{"compound": "LaNi4B", "space_group": "P6/mmm", "method": "DFT-PBE", "unit cell volume (Z = 2) [Å³]": 157.0}
{"compound": "Fe2InO4", "space_group": "Cm", "method": "r²SCAN+U", "unit cell volume [Å³]": 331.2, "number of atoms in the cell": 28}
{"compound": "IrRh3", "space_group": "Cmmm", "method": "vdW-DF3-opt2", "unit cell volume (8 atoms) [Å³]": 111.1, "volume per atom [Å³]": 13.88}
{"compound": "pentaniobium trisilicide", "space_group": "I4/mcm", "method": "DFT-r2SCAN", "unit cell volume (Z = 4) [Å³]": 514.6}